First-principles data

RuPt2Au2 [R-3m] | r²SCAN | V/N: 16 A^3/atom
Cd2PtSn [Cmc21, No. 36] | GGA-PBEsol | V/N: 20 A^3/atom
In6AsSb5 [Pmm2, No. 25] | PET-MAD-S 1.6 (machine-learned potential) | V/N: 34 A^3/atom
triplite-type Cd2(PO4)F | HSE06 | V/N: 13 A^3/atom
HgGaCl4 [P-1], +2.4% uniaxial strain along [100] | HSE06+D3 | V/N: 30 A^3/atom
Ca3Ag4In2 [C2/m], +2.4% uniaxial strain along [100] | SevenNet-l3i5 (machine-learned potential) | V/N: 25 A^3/atom
PbMgS2 [P3m1, No. 156], at 2 GPa | SevenNet-l3i5 (machine-learned potential) | V/N: 28 A^3/atom
Sr3MnTa2O9 [P-3m1, No. 164] | r2SCAN+U | V/N: 13 A^3/atom
In4AlP2As3 [R3m, No. 160] | MACE-MPA-0 (machine-learned potential) | V/N: 27 A^3/atom
La2NiOsO6 [R-3, No. 148] | r2SCAN+U | V/N: 12 A^3/atom
C11H16O2 [P21, No. 4] | r2SCAN+rVV10 | V/N: 8 A^3/atom
La2Sc2O [P4/mmm, No. 123] | r²SCAN | V/N: 24 A^3/atom